compound	space group	case	theory	remark	result
Sc2Th	No. 166	-	DFT (r2SCAN)	-	imaginary part of the dielectric constant due to interband transitions at 3 eV 13; imaginary part of the dielectric constant due to interband transitions at 5 eV 4.7
TlCm5Se8	I-4	-	r2SCAN+rVV10	-	cell volume per atom 25.1 Å3/atom
Te in place of Ge at the interface of GaAs on Ge(001)	-	1.55×10¹⁴ per cm²	hybrid DFT (HSE06)	-	interface segregation energy E_seg with respect to bulk Ge -0.29 eV
(10-14) diyttrium trisulfate surface	No. 167	terminated by YO2 over O, from the bulk band edges	hybrid DFT (HSE06)	-	surface EA 0.73 eV
Ag2HgSnTe3S	Cm	-	r2SCAN+rVV10	-	effective mass of electrons at an angle of 15° to the normal of the (100) plane 0.10 m_0; m_e*[010] 0.10 m_0; electron effective mass in a direction tilted 15 degrees from the c axis 0.16 m_0
PtPd2Fe	No. 123	-	r2SCAN + spin-orbit coupling	-	magnetic hardness parameter √(K/(μ₀M_s²)) 1.72; theoretical maximum energy product 170 kJ/m³; spin magnetisation 0.93 T
PbSi7C3Ge5	No. 160	-	hybrid DFT (HSE06)	-	cell volume per atom 18.0 Å3/atom
NiSi2 (111) (Fm-3m) contact on MoSe2 (0001) (P6_3/mmc)	-	-	r2SCAN+rVV10 with HSE06 band edges	this method failed a lab check: a barrier's change between two metals on one substrate	Schottky barrier Φ_n 0.56 eV; Schottky barrier Φ_p 0.84 eV
manganese(IV) oxide	No. 227	-	r2SCAN+U	-	Mn 3d electron count per atom (filled states) 4.8; centre of gravity of the occupied Mn 3d states with respect to the top of the valence band -3.65 eV; O 2p electron count per atom (filled states) 4.8; centre of gravity of the occupied O 2p states with respect to the top of the valence band -2.63 eV
SrPd2 (110) (Fd-3m)/CaP (10-10) (P-62m) interface	-	-	r2SCAN+rVV10	-	minimum atom–atom distance between film and substrate 2.49 Å; potential step due to the interface dipole 0.78 eV
Sn3Ag2Te4	No. 12	-	r2SCAN+rVV10	-	C44 17.0 GPa; C55 25.1 GPa; C66 47.4 GPa; C15 8.7 GPa; C25 11.5 GPa; C35 0.2 GPa
GaZn3Cu6	No. 11	-	DFT (r2SCAN)	-	Cu–Ga nearest-neighbor distance 2.50 Å; closest Cu–Cu contact distance 2.53 Å; Cu–Zn nearest-neighbor distance 2.54 Å